Rb4AgI5 [I4] was studied in r2SCAN+rVV10, where its ⟨q_Bader⟩(Rb) equals 0.82 e, its ⟨q_Bader⟩(Ag) equals 0.42 e and its ⟨q_Bader⟩(I) equals -0.74 e.
ordered Mg3In1.5Al0.5 [P-3m1] was studied in r²SCAN, where its ⟨q_Bader⟩(Mg) equals 0.90 e, its ⟨q_Bader⟩(In) equals -1.29 e and its ⟨q_Bader⟩(Al) equals -1.54 e.
Within r²SCAN, CaNi4GeP2 [P4/mmm] is found to have a ⟨q_Bader⟩(Ca) of 1.38 e, a ⟨q_Bader⟩(Ni) of -0.02 e, a ⟨q_Bader⟩(Ge) of 0.02 e and a ⟨q_Bader⟩(P) of -0.67 e.
SrInGe [Pnma] was studied in r²SCAN, where its ⟨q_Bader⟩(Sr) equals 1.34 e, its ⟨q_Bader⟩(In) equals -0.15 e and its ⟨q_Bader⟩(Ge) equals -1.20 e.
Within r²SCAN, weberite-type Gd3NbO7 [Cmcm] is found to have a ⟨q_Bader⟩(Gd) of 2.18 e, a ⟨q_Bader⟩(Nb) of 2.88 e and a ⟨q_Bader⟩(O) of -1.35 e.
Within r2SCAN+rVV10, PbBAsS4 [P21] is found to have a ⟨q_Bader⟩(Pb) of 1.08 e, a ⟨q_Bader⟩(B) of 1.77 e, a ⟨q_Bader⟩(As) of 0.93 e and a ⟨q_Bader⟩(S) of -0.95 e.
K2PbCuCl6 [P21/c] was studied in r2SCAN+U+rVV10, where its ⟨q_Bader⟩(K) equals 0.87 e, its ⟨q_Bader⟩(Pb) equals 1.32 e, its ⟨q_Bader⟩(Cu) equals 1.04 e and its ⟨q_Bader⟩(Cl) equals -0.68 e.
SrCu5Ge2 [Immm] was studied in r²SCAN, where its ⟨q_Bader⟩(Sr) equals 1.37 e, its ⟨q_Bader⟩(Cu) equals -0.11 e and its ⟨q_Bader⟩(Ge) equals -0.40 e.
SrCa4Rh [Immm] was studied in r²SCAN, where its ⟨q_Bader⟩(Sr) equals 0.67 e, its ⟨q_Bader⟩(Ca) equals 0.69 e and its ⟨q_Bader⟩(Rh) equals -3.43 e.
Within r2SCAN+rVV10, Fe4TeSe3 [Amm2] is found to have a ⟨q_Bader⟩(Fe) of 0.70 e, a ⟨q_Bader⟩(Te) of -0.48 e and a ⟨q_Bader⟩(Se) of -0.78 e.
Within r2SCAN+rVV10, C22H30N12NiO8 [P-1] is found to have a ⟨q_Bader⟩(Ni) of 1.30 e, a ⟨q_Bader⟩(C) of 0.58 e, a ⟨q_Bader⟩(O) of -1.24 e, a ⟨q_Bader⟩(N) of -0.92 e and a ⟨q_Bader⟩(H) of 0.23 e.
Eu2O2S [P-3m1] was studied in r²SCAN, where its ⟨q_Bader⟩(Eu) equals 1.96 e, its ⟨q_Bader⟩(O) equals -1.33 e and its ⟨q_Bader⟩(S) equals -1.27 e.
Within r²SCAN, UTl3 [Pm-3m] is found to have a ⟨q_Bader⟩(U) of 1.35 e and a ⟨q_Bader⟩(Tl) of -0.45 e.
Within r²SCAN, Ac3MnRe2N8 [P-3m1] is found to have a ⟨q_Bader⟩(Mn) of 1.38 e, a ⟨q_Bader⟩(Ac) of 2.12 e, a ⟨q_Bader⟩(Re) of 2.10 e and a ⟨q_Bader⟩(N) of -1.49 e.
Within r2SCAN+rVV10, Ba2CdS3 [Pnma] is found to have a ⟨q_Bader⟩(Ba) of 1.48 e, a ⟨q_Bader⟩(Cd) of 0.81 e and a ⟨q_Bader⟩(S) of -1.26 e.
Within r²SCAN, FePt2Sn4 [R-3m] is found to have a ⟨q_Bader⟩(Fe) of 0.32 e, a ⟨q_Bader⟩(Pt) of -1.29 e and a ⟨q_Bader⟩(Sn) of 0.57 e.